Simulation summary

Na5PaTe5 (C2/m, #12) by r2SCAN+rVV10 → occupied Te 5p band centre relative to the VBM -1.39 eV
Hf3TeBr7 (Cm) by r2SCAN+rVV10 → occupied Br 4p band centre relative to the VBM -4.25 eV
K2SrNpSe4 (P2/m) by r2SCAN+rVV10 → occupied Se 4p band centre relative to the VBM -1.33 eV
BaIn2Se4 (I422, #97) by r2SCAN+rVV10 → occupied Se 4p band centre relative to the VBM -1.50 eV